fcc gold by GGA-PBE => unit cell volume (4 atoms) 72.69 Å³
LaGaPo2 (R-3m) by r2SCAN+rVV10 => unit-cell volume (hexagonal axes, Z = 3) 429.6 Å³, volume per atom 35.80 Å³
TaOF2 (P4/mmm) by MACE-MPA-0 (machine-learned potential) => volume of the conventional unit cell 67.73 Å³, number of formula units Z 1, volume per atom 16.93 Å³
BaAu2Si (P63/mmc) by MACE-MPA-0 (machine-learned potential) => unit cell volume 203.0 Å³, number of atoms in the cell 8, volume per atom 25.38 Å³
Cs3SrBiZrTe3 (P2_1) by r²SCAN => unit cell volume 872.6 Å³, number of atoms in the cell 18
kesterite copper cadmium germanium sulfide (I-4) by PET-OMat-S (machine-learned potential) => cell volume V 325.7 Å³, number of formula units Z 2
Zr5Pb3 (P63/mcm) by r²SCAN => volume of the unit cell 378.4 Å³, number of atoms in the cell 16, volume per atom 23.65 Å³
Nb2W2Mo3 (R3m) by PET-OMat-S (machine-learned potential) => unit cell volume (hexagonal axes) 358.3 Å³, number of formula units Z 3
Ta5W4Mn (P4/mmm) by r²SCAN => volume of the unit cell 163.0 Å³, number of formula units Z 1, volume per atom 16.30 Å³
ScInAl2N4 (Pm) by GGA-PBE => volume of the unit cell 102.1 Å³, number of atoms in the cell 8
YAsTe (Pnma) by r2SCAN+rVV10 => unit-cell volume (Z = 4) 301.3 Å³
magnesium gallium oxide (MgGa2O4) (P2_1/c) by r2SCANh => conventional cell volume 664.2 Å³, number of formula units Z 8